1. CaO<sub>3</sub> (calcium oxide) (P-42<sub>1</sub>m, No. 113): HSE06 magnetic moment per formula unit 0.00 μB